* KMn2Cr2O8 in #8: r2SCAN meta-GGA net magnetic moment 0.00 μB per formula unit